We ran DFT (r2SCAN) on SnSbO4 in Cmmm and found that its highest polar LO phonon frequency is 710 cm^-1.